DFT results

[DFT (r2SCAN)] Ca3Ge0.762Sn0.238O [Pm-3m, cubic], random substitutional alloy: energy of mixing = 2.1 meV atom⁻¹, enthalpic interaction parameter = 0.057 eV per shared site, density ρ = 3.45 g/cc, volume in excess of the Vegard's law prediction = 0.0 %
[r2SCAN+rVV10] In2Se2Te [I4_1md, tetragonal]: hole eff. mass (ab plane) = 2.0 m_e, hole effective mass along [001] = 2.1 m_e
[DFT-PBEsol] Ag2Cu2LaLuZn6 [Imm2, orthorhombic], (010) biaxial strain, ε = +0.8%: N(E) within ~0.4 eV of E_F = 0.473 states/eV per atom, strain energy per atom = 1.114 meV atom⁻¹, avg. in-plane stress (+ = tension) = 1.248 GPa
[DFT (r2SCAN)] FeGaMn2N [C2/m, monoclinic]: stiffness coefficient c44 = 85.8 GPa, stiffness coefficient c55 = 76.5 GPa, stiffness coefficient c66 = 87.1 GPa, stiffness coefficient c15 = 1.0 GPa, stiffness coefficient c25 = -3.2 GPa, stiffness coefficient c35 = 13.0 GPa